## Co4Mn9Po3 [Cmmm, orthorhombic], double counting: fixed, kelvin: 600
r2SCAN+DMFT at 600 K with a fixed double counting results
magnetic ions' share of the states at the poorer edge of the gap by DMFT, taken as 0 if there is no gap or a wide band sets it: 0.00 %

## LiNi2Ir [Cmmm]
PBEsol+DMFT at 600 K with a fixed double counting results
magnetic ions' share of the states at the poorer edge of the gap by DMFT, taken as 0 if there is no gap or a wide band sets it: 0.00 %

## Al3ReTi2 [P6_3/mmc, hexagonal], double counting: fixed, bands: pbesol, kelvin: 600
PBEsol+DMFT at 600 K with a fixed double counting results
magnetic ions' share of the states at the poorer edge of the gap by DMFT, taken as 0 if there is no gap or a wide band sets it: 0.00 %

## Nb4AcO6 [P4/mmm, tetragonal]
PBEsol+DMFT at 600 K results
magnetic ions' share of the states at the poorer edge of the gap by DMFT, taken as 0 if there is no gap or a wide band sets it: 0.00 %

## Pd2Mn3 [Immm, orthorhombic], double counting: fixed, kelvin: 600
r2SCAN+DMFT at 600 K with a fixed double counting results
magnetic ions' share of the states at the poorer edge of the gap by DMFT, taken as 0 if there is no gap or a wide band sets it: 0.00 %

## Al2CuMn [I4/mmm, tetragonal], double counting: fixed, bands: r2scan, kelvin: 600
r2SCAN+DMFT at 600 K with a fixed double counting results
magnetic ions' share of the states at the poorer edge of the gap by DMFT, taken as 0 if there is no gap or a wide band sets it: 0.00 %

## Sn4CoGd2 [Amm2, orthorhombic]
PBEsol+DMFT at 600 K with a fixed double counting results
magnetic ions' share of the states at the poorer edge of the gap by DMFT, taken as 0 if there is no gap or a wide band sets it: 0.00 %

## ZnMn2N [Cmcm, orthorhombic], double counting: fixed, bands: pbesol, kelvin: 600
PBEsol+DMFT at 600 K with a fixed double counting results
magnetic ions' share of the states at the poorer edge of the gap by DMFT, taken as 0 if there is no gap or a wide band sets it: 0.00 %

## Ru3Mn [P6_3/mmc, hexagonal], double counting: fixed, bands: r2scan, kelvin: 600
r2SCAN+DMFT at 600 K with a fixed double counting results
magnetic ions' share of the states at the poorer edge of the gap by DMFT, taken as 0 if there is no gap or a wide band sets it: 0.00 %

## CuSr2O4 [I4/mmm, tetragonal], double counting: fixed, bands: r2scan, kelvin: 600
r2SCAN+DMFT at 600 K with a fixed double counting results
magnetic ions' share of the states at the poorer edge of the gap by DMFT, taken as 0 if there is no gap or a wide band sets it: 0.00 %

## AlMn3C [Pm-3m, cubic], double counting: fixed, bands: pbesol, kelvin: 600
PBEsol+DMFT at 600 K with a fixed double counting results
magnetic ions' share of the states at the poorer edge of the gap by DMFT, taken as 0 if there is no gap or a wide band sets it: 0.00 %

## Co4NiPt3 [I4/mmm], double counting: fixed, bands: r2scan, kelvin: 600
r2SCAN+DMFT at 600 K with a fixed double counting results
magnetic ions' share of the states at the poorer edge of the gap by DMFT, taken as 0 if there is no gap or a wide band sets it: 0.00 %